{"formula": "HfSn2GeO8", "sg": "P2/m", "xc": "DFT-PBEsol", "conduction-band effective mass [m_0]": 0.25}
{"formula": "ordered Sc0.8Ga0.2N", "sg": "Immm, #71", "xc": "optB88-vdW", "conduction-band effective mass [m_0]": 0.30}
{"formula": "BaMgO8Se2", "sg": "R-3, #148", "xc": "DFT-r2SCAN", "conduction-band effective mass [m_0]": 0.57}
{"formula": "CoH6MgNa", "sg": "F-43m, #216", "xc": "DFT-r2SCAN", "conduction-band effective mass [m_0]": 0.65}
{"formula": "CeNa4Np3S8", "sg": "R-3m, #166", "xc": "DFT-r2SCAN", "conduction-band effective mass [m_0]": 0.55}
{"formula": "GeMg4S3Se2", "sg": "Cm, #8", "xc": "TASK", "conduction-band effective mass [m_0]": 0.14}
{"formula": "CIn2S", "sg": "I-42d, #122", "xc": "DFT-PBEsol", "conduction-band effective mass [m_0]": 0.07}
{"formula": "BiBr6CsCu", "sg": "P1, #1", "xc": "r²SCAN+rVV10", "conduction-band effective mass [m_0]": 5.60}